Compound, Space group, Theory, Result
In5GaAsP3Sb2, "P1, No. 1", HSE, conventional cell volume 336.3 Å³; number of atoms in the cell 12
K3Sr2PuO6, "C2/m, No. 12", r²SCAN, conventional cell volume (Z = 2) 418.8 Å³
In2TiO5 (indium titanate), "Cmcm, No. 63", r²SCAN, conventional cell volume (32 atoms) 427.0 Å³; volume per atom 13.34 Å³
gadolinium orthoaluminate perovskite, "Pnma, No. 62", HSE, conventional cell volume (20 atoms) 207.0 Å³
CdHg2Zn2Se5, "Imm2, No. 44", Stillinger-Weber (force field), conventional cell volume 515.6 Å³; number of formula units Z 2; volume per atom 25.78 Å³
BaAg2GeS4, I222, r²SCAN, conventional cell volume 382.4 Å³; number of formula units Z 2
ZnCu2, Fd-3m, PET-OMat-S (machine-learned potential), conventional cell volume 319.9 Å³; number of atoms in the cell 24
Cs4Li4Se3S, "Cm, No. 8", r²SCAN, conventional cell volume 916.1 Å³; number of formula units Z 2